Calculated properties

At the DFT (r2SCAN) level, KTaF6 (space group R-3) shows a density of 4.61 g/cc and a crystal binding energy relative to isolated atoms of 5.27 eV atom⁻¹. At the r²SCAN+rVV10 level, Cs2GeI3Cl (space group Cmc21) shows a density of 4.14 g/cc, a decomposition energy ΔEd (compound minus competing phases) of 11 meV/atom and a crystal binding energy relative to isolated atoms of 2.94 eV atom⁻¹. At the r²SCAN+rVV10 level, Sr3Ag2 (space group R-3) shows a density of 4.55 g/cc, a decomposition energy ΔEd (compound minus competing phases) of -1 meV/atom, a crystal binding energy relative to isolated atoms of 2.65 eV atom⁻¹ and a Fermi-level density of states of 0.64 per eV per atom. According to DFT (r2SCAN), Ba3Fe2ReO9 (space group P63/mmc) has a density of 7.07 g/cc, a decomposition energy ΔEd (compound minus competing phases) of 31 meV/atom, a crystal binding energy relative to isolated atoms of 5.61 eV atom⁻¹ and a Fermi-level density of states of 0.20 per eV per atom. At the r²SCAN+rVV10 level, YCl3 (space group C2/m) shows a density of 2.71 g/cc and a crystal binding energy relative to isolated atoms of 4.75 eV atom⁻¹. Experimentally, it has a density of 2.67 g/cm³ and a cohesive energy of 4.64 eV per atom (heats of formation). According to r²SCAN+U, RbCrCl3 (space group P3121) has a density of 3.20 g/cc and a decomposition energy ΔEd (compound minus competing phases) of 9 meV/atom. According to DFT (r2SCAN), EuPb3 (space group Pm-3m) has a density of 10.71 g/cc, a decomposition energy ΔEd (compound minus competing phases) of -96 meV/atom, a crystal binding energy relative to isolated atoms of 3.15 eV atom⁻¹ and a Fermi-level density of states of 0.27 per eV per atom. According to r²SCAN+rVV10, KZnPS4 (space group I222) has a density of 2.53 g/cc and a crystal binding energy relative to isolated atoms of 3.48 eV atom⁻¹. According to DFT (r2SCAN), Tc2RuC (space group P-6m2) has a density of 10.80 g/cc, a decomposition energy ΔEd (compound minus competing phases) of 42 meV/atom, a crystal binding energy relative to isolated atoms of 6.64 eV atom⁻¹ and a Fermi-level density of states of 0.51 per eV per atom. According to r²SCAN+rVV10, vacancy-ordered double perovskite Cs2PdBr6 (space group Fm-3m) has a density of 4.78 g/cc, a decomposition energy ΔEd (compound minus competing phases) of -55 meV/atom and a crystal binding energy relative to isolated atoms of 2.83 eV atom⁻¹. At the DFT (r2SCAN) level, CuFeS2 (space group P1) shows a density of 4.22 g/cc, a decomposition energy ΔEd (compound minus competing phases) of 29 meV/atom, a crystal binding energy relative to isolated atoms of 4.13 eV atom⁻¹ and a Fermi-level density of states of 0.19 per eV per atom. As measured, CuFeS2 (I-42d) has a density of 4.2 g/cm³. At the DFT (r2SCAN) level, AuIn3Bi (space group P4/nmm) shows a density of 9.23 g/cc, a decomposition energy ΔEd (compound minus competing phases) of 37 meV/atom, a crystal binding energy relative to isolated atoms of 2.77 eV atom⁻¹ and a Fermi-level density of states of 0.32 per eV per atom. At the r²SCAN+U level, CoO2H (space group R-3m) shows a density of 5.03 g/cc. Experiment gives it a density of 4.92 g/cm³ (NaHF2 type, X-ray density, X-ray powder diffraction). According to DFT (r2SCAN), FeGeSe2 (space group Pmn21) has a density of 4.94 g/cc and a crystal binding energy relative to isolated atoms of 3.67 eV atom⁻¹. According to DFT (r2SCAN), La2InGaO6 (space group P21/c) has a density of 7.15 g/cc, a decomposition energy ΔEd (compound minus competing phases) of 24 meV/atom and a crystal binding energy relative to isolated atoms of 5.88 eV atom⁻¹. According to DFT (r2SCAN), SrPd2Tl2 (space group I4/mmm) has a density of 9.34 g/cc, a crystal binding energy relative to isolated atoms of 3.24 eV atom⁻¹ and a Fermi-level density of states of 0.38 per eV per atom. At the DFT (r2SCAN) level, AgInSn (space group Fmmm) shows a density of 8.19 g/cc, a decomposition energy ΔEd (compound minus competing phases) of 89 meV/atom, a crystal binding energy relative to isolated atoms of 2.80 eV atom⁻¹ and a Fermi-level density of states of 0.41 per eV per atom. At the DFT (r2SCAN) level, SmBiV2O8 (space group I-4m2) shows a density of 5.75 g/cc and a decomposition energy ΔEd (compound minus competing phases) of 1 meV/atom. According to DFT (r2SCAN), EuAu (space group Cmcm) has a density of 10.64 g/cc, a decomposition energy ΔEd (compound minus competing phases) of -45 meV/atom, a crystal binding energy relative to isolated atoms of 3.67 eV atom⁻¹ and a Fermi-level density of states of 0.72 per eV per atom. At the DFT (PBE) level, MnCoH (space group P4/mmm) shows a density of 7.72 g/cc, a decomposition energy ΔEd (compound minus competing phases) of 49 meV/atom, a crystal binding energy relative to isolated atoms of 3.71 eV atom⁻¹ and a Fermi-level density of states of 0.58 per eV per atom. According to DFT (PBEsol), blue gold (AuIn2) ((001) in-plane biaxial strain of +0.8%) has a density of 10.06 g/cc, an average distance from each atom to its closest neighbor of 2.838 Å, a minimum first-shell coordination distance d_min of Au of 2.838 Å, a distance from gold to the furthest atom in its first coordination sphere of 2.838 Å and a strain perpendicular to the (001) plane of -1.119 %. Experimentally, unstrained AuIn2 (Fm-3m) has a density of 10.3 g/cm³. According to DFT (PBE), Zr3Ta2Si3 (space group P63/mcm) has a density of 8.33 g/cc, a decomposition energy ΔEd (compound minus competing phases) of -6 meV/atom, a crystal binding energy relative to isolated atoms of 6.85 eV atom⁻¹ and a Fermi-level density of states of 0.60 per eV per atom. According to DFT (r2SCAN), NaTaO3 (space group R-3) has a density of 6.52 g/cc, a decomposition energy ΔEd (compound minus competing phases) of 28 meV/atom and a crystal binding energy relative to isolated atoms of 6.38 eV atom⁻¹. When NaTaO3 (perovskite type, Pnma) is measured, the density is 7.119 g/cm³ (X-ray cell volume). At the r²SCAN+rVV10 level, MnI2 (space group R-3m) shows a density of 5.11 g/cc, a decomposition energy ΔEd (compound minus competing phases) of -312 meV/atom and a crystal binding energy relative to isolated atoms of 2.93 eV atom⁻¹. When MnI2 (CdI2 type, P-3m1) is measured, the density is 5.01 g/cm³ (from X-ray lattice parameters, X-ray diffraction). When MnI2 (P-3m1) is measured, the cohesive energy is 2.64 eV per atom (heats of formation). According to DFT (r2SCAN), Mg(ClO4)2 (space group P-3) has a density of 2.50 g/cc, a decomposition energy ΔEd (compound minus competing phases) of 81 meV/atom and a crystal binding energy relative to isolated atoms of 2.99 eV atom⁻¹. In experiments on Mg(ClO4)2 (P21/c), the density is 2.6 g/cm³ (given as specific gravity). According to DFT (PBE), TlCuSe (space group P4/nmm) has a density of 7.94 g/cc, a decomposition energy ΔEd (compound minus competing phases) of 30 meV/atom and a crystal binding energy relative to isolated atoms of 2.95 eV atom⁻¹. At the DFT (PBE) level, LiMg2Pt (space group Fm-3m) shows a density of 6.26 g/cc, a decomposition energy ΔEd (compound minus competing phases) of -88 meV/atom, a crystal binding energy relative to isolated atoms of 3.16 eV atom⁻¹ and a Fermi-level density of states of 0.38 per eV per atom. According to DFT (r2SCAN), CaSn2Sb2Te (space group P4/nmm) has a density of 5.94 g/cc, a decomposition energy ΔEd (compound minus competing phases) of 65 meV/atom, a crystal binding energy relative to isolated atoms of 3.25 eV atom⁻¹ and a Fermi-level density of states of 0.24 per eV per atom. According to DFT (r2SCAN), Na2Yb2Bi2F (space group I4/mmm) has a density of 6.96 g/cc, a decomposition energy ΔEd (compound minus competing phases) of 76 meV/atom, a crystal binding energy relative to isolated atoms of 3.05 eV atom⁻¹ and a Fermi-level density of states of 0.97 per eV per atom. At the DFT (r2SCAN) level, AgSbTeO6 (space group P312) shows a density of 6.07 g/cc, a decomposition energy ΔEd (compound minus competing phases) of -23 meV/atom and a crystal binding energy relative to isolated atoms of 3.82 eV atom⁻¹. According to DFT (r2SCAN), LaTeI (space group Pmmn) has a density of 4.78 g/cc, a decomposition energy ΔEd (compound minus competing phases) of 37 meV/atom and a crystal binding energy relative to isolated atoms of 4.29 eV atom⁻¹. According to r²SCAN+rVV10, La7Lu (space group P63/mmc) has a density of 6.80 g/cc, a crystal binding energy relative to isolated atoms of 4.27 eV atom⁻¹ and a Fermi-level density of states of 1.36 per eV per atom.